{"compound": "FeWS3Se", "space_group": "P3m1, #156", "method": "rev-vdW-DF2", "remark": "another spin order may be lower", "net moment per formula unit [μB]": 1.72}
{"compound": "SrMoF6", "space_group": "Fm-3m", "method": "DFT-PBEsol", "remark": "other calculations of this phase find no net moment", "net moment per formula unit [μB]": 2.0}
{"compound": "YTh3N", "space_group": "Pm-3m, #221", "method": "DFT-r2SCAN", "net moment per formula unit [μB]": 0.00}
{"compound": "HfAuAl", "space_group": "P-62m, #189", "method": "DFT-r2SCAN", "net moment per formula unit [μB]": 0.00}
{"compound": "RbSc2Hf5N8", "space_group": "R-3m", "method": "DFT-r2SCAN", "net moment per formula unit [μB]": 0.00}
{"compound": "Co3Si2Ge", "space_group": "P-3m1", "method": "mBEEF", "remark": "another spin order may be lower", "net moment per formula unit [μB]": 2.76}
{"compound": "Ca2Fe4B4ON", "space_group": "Cmmm, #65", "method": "optB88-vdW", "remark": "another spin order may be lower", "net moment per formula unit [μB]": 4.80}
{"compound": "CaAlSn", "space_group": "P6_3/mmc, #194", "method": "DFT-r2SCAN", "net moment per formula unit [μB]": 0.00}
{"compound": "AgCr2F7", "space_group": "P-1, #2", "method": "DFT-r2SCAN", "net moment per formula unit [μB]": 0.00}
{"compound": "YCuZrS4", "space_group": "Imma, #74", "method": "DFT-r2SCAN", "net moment per formula unit [μB]": 0.00}
{"compound": "MgZn2-type UNi2", "method": "DFT-PBEsol", "remark": "doubtful; other calculations of this phase find no net moment", "net moment per formula unit [μB]": 1.24}
{"compound": "MnFeRuGe", "space_group": "F-43m, #216", "method": "DFT-r2SCAN", "net moment per formula unit [μB]": 0.00}